First-principles data

1. TiO2 (P6222): WC unit cell volume (9 atoms) 176.9 Å³
2. InS (I4/mmm): r²SCAN unit cell volume (8 atoms) 178.7 Å³
3. YRu3Si2 (P6/mmm): GGA-PBEsol cell volume V (Z = 1) 94.20 Å³, volume per atom 15.70 Å³
4. BiSeBr (P63mc): r²SCAN+rVV10 unit cell volume (Z = 2) 189.6 Å³
5. TaMoW2Co8 (P3m1): HSE unit-cell volume 141.1 Å³, number of atoms in the cell 12
6. Na5InSe2S2 (P21): PET-OMat-S (machine-learned potential) unit-cell volume 514.1 Å³, number of formula units Z 2
7. Cd4HgS5 (I-4m2): DFT-LDA unit cell volume 484.7 Å³, number of formula units Z 2
8. HgGaSbTe (R3m): r²SCAN unit-cell volume (hexagonal axes, Z = 3) 383.1 Å³, volume per atom 31.92 Å³
9. Sc3MgNi4 (R-3m): r²SCAN unit cell volume (hexagonal axes, Z = 3) 363.1 Å³, volume per atom 15.13 Å³
10. In3Y4BN8 (P3m1): r²SCAN cell volume V 255.6 Å³, number of formula units Z 1
11. ordered CuInTe1.5S0.5 (C2): PET-OMat-S (machine-learned potential) cell volume 456.8 Å³, number of atoms in the cell 16, volume per atom 28.55 Å³
12. Y2GaAlN4 (I-4): SCAN conventional cell volume 207.7 Å³, number of formula units Z 2